DFT results

PBEsol predicts that Pt5GeP [P4/mmm] (remark: without LO-TO splitting) has a top zone-centre optical mode of 356 cm^-1.
r2SCAN predicts that CuAgHf4 [P4/mmm] (remark: without LO-TO splitting) has a top zone-centre optical mode of 160 cm^-1.
PET-OMat-S (machine-learned potential) predicts that Ir4CrV3Zr8 [Pm-3m] (remark: without LO-TO splitting) has a top zone-centre optical mode of 216 cm^-1.
r2SCAN predicts that dicobalt boride [I4/mcm] (remark: without LO-TO splitting) has a top zone-centre optical mode of 527 cm^-1.
MACE-MPA-0 (machine-learned potential) predicts that Mo4Ti4C3N [I4mm] (remark: without LO-TO splitting) has a top zone-centre optical mode of 620 cm^-1.
r2SCAN+rVV10 predicts that Cd2K2OSe2 [C2/m] (remark: without LO-TO splitting) has a top zone-centre optical mode of 590 cm^-1.
PET-OMat-S (machine-learned potential) predicts that CuNiRuTa [Pmmm] (biaxially strained by -1.6% in the (001) plane) (remark: without LO-TO splitting) has a top zone-centre optical mode of 254 cm^-1.
PET-OMat-S (machine-learned potential) predicts that SnPbSSe [R3m] (biaxially strained by +0.8% in the (0001) plane) (remark: without LO-TO splitting) has a top zone-centre optical mode of 213 cm^-1.